1. Pt8LaCa3 in P3m1: r2SCAN meta-GGA formation energy -1.0 eV per atom
2. RhBaN in P4_2/mmc: r2SCAN meta-GGA mean interband ε2 from 800 to 2500 nm 7.9
3. YAlO3 in Pnma, Si on Al's site: r2SCAN with HSE06 band edges zero phonon line (hole capture at charge -3) 6.14 eV, relaxation energy (hole capture at charge -3) 1.18 eV, mean phonon energy (hole capture at charge -3) 60 meV, lower bound on the Huang Rhys factor (hole capture at charge -3) 19.7, emission peak if radiative (hole capture at charge -3) 4.96 eV
4. C6H14S2Te in P-1: r2SCAN+rVV10 electrons per atom (filled shells, C 2p) 3.3, band centre from the valence band top (filled shells, C 2p) -4.93 eV, electrons per atom (filled shells, H 1s) 0.7, band centre from the valence band top (filled shells, H 1s) -4.69 eV, electrons per atom (filled shells, Te 5s) 1.9, band centre from the valence band top (filled shells, Te 5s) -10.02 eV
5. BiLaNa2S4 in P2/m: r2SCAN meta-GGA density 4.383 g/cm³, mean distance to the nearest neighbour 2.877 Å, lattice constant a 7.093 Å, lattice constant b 4.139 Å, lattice constant c 7.154 Å, β of the conventional cell 109.7 °
6. Bi2Fe4O9 in Pbam: r2SCAN+U mean Bader charge (Bi) 1.91 e, mean Bader charge (Fe) 1.89 e, mean Bader charge (O) -1.26 e
7. CoWTi2 in P4/mmm: r2SCAN meta-GGA resistivity times mean free path along worst axis 20.5 ×10⁻¹⁶ Ω m²
8. Cr2AsN in Pmmn: r2SCAN meta-GGA bulk over shear modulus 1.51, longitudinal sound speed 6.64 km/s, transverse sound speed 3.94 km/s, mean sound speed 4.36 km/s, Debye temperature 562 K, minimum lattice thermal conductivity 1.5 W/(m K)
9. C2H8NNaO6P2 in P-1: r2SCAN+rVV10 electron mass within layers 0.78 m_e, electron density of states mass 0.81 m_e, effective density of conduction states at 300 K 1.8e+19 per cm³, distance to the next conduction band 0.96 eV, hole mass 3.3 m_e, hole mass within layers 2.5 m_e
10. Bi2Pd2TiMg in I-42d: r2SCAN meta-GGA electrons per atom (filled shells, Bi 6p) 3.9, band centre from the valence band top (filled shells, Bi 6p) -3.31 eV
11. calcium chromite in Pnma, (100) face, terminated by Ca over O: r2SCAN+U outer atoms move out from slab middle (Ca) -0.25 Å
12. CaY3Pd4 in P4/mmm: r2SCAN meta-GGA width of hyperbolic range 0.00 eV, mean interband ε2 from 800 to 2500 nm 12
13. AlIn2Pd4La in R-3m: r2SCAN meta-GGA absorption of a small sphere in water (400 to 700 nm) 30 μm²/μm³, absorption of a small sphere in water (700 to 1350 nm) 3.8 μm²/μm³
14. Ge5Si10C in P3m1, -1% (0001) biaxial strain: rMS-RPBEl density of states within about 0.4 eV of the Fermi level 0.055 states/eV per atom
15. monoclinic lanthanum orthotantalate, Cl atom occupying an O lattice site (Cl_O), reduced coordinates (0.45, 0.08, 0.79), position 4e: r2SCAN with HSE06 band edges (remark: further charges may be stable) unpaired electrons (charge +1) 0.00, unpaired electrons (charge 0) 1
16. zinc-blende Ge0.5Si0.5, La atom occupying a Si lattice site (La_Si): r2SCAN with HSE06 band edges transition level above valence band (0/-1) 0.69 eV, transition level below conduction band (0/-1) 0.41 eV
17. Co3TiZr2 in Imma: r2SCAN meta-GGA formation energy -0.3 eV per atom
18. amorphous Si70Al16La14 oxynitride with 40% N: HSE06 hybrid DFT (remark: a learned potential made the glass) computed gap with tail states 4.570 eV
19. Ag3Cr3TiS8 in Cm: r2SCAN meta-GGA computed least direct gap slope with log volume 2.35 eV, log moment slope with log volume 0.32, hydrostatic bulk modulus 62.5 GPa
20. WTiN2 in P-6m2: r2SCAN meta-GGA density 10.89 g/cm³, cohesive energy 6.71 eV/atom, states at Fermi level 0.15 per eV per atom
21. YAgC2O6 in C2/c, conduction-band electrons: HSE06 + spin-orbit coupling Seebeck coefficient at 300 K (doping 1e+18 per cm³) -468 μV/K, Seebeck coefficient at 300 K (doping 1e+19 per cm³) -273 μV/K, Seebeck coefficient at 300 K (doping 1e+20 per cm³) -106 μV/K, Seebeck coefficient at 300 K (doping 1e+21 per cm³) -27 μV/K
22. Ga5P2As2Sb in R3m, +0.5% biaxial strain in the (10-10) plane: DFT (PBEsol) lowest optical phonon at the zone centre (negative if imaginary) 38.04 cm⁻¹
23. Sc4GeTe4 in C2/m, at 300 K: r2SCAN+rVV10 lattice thermal conductivity (a) 4.4 W/(m K), lattice thermal conductivity (b) 7.0 W/(m K), lattice thermal conductivity (c) 4.4 W/(m K)
24. Ga2Zn3Ba in C2/m: r2SCAN meta-GGA resistivity times mean free path along worst axis 32.7 ×10⁻¹⁶ Ω m²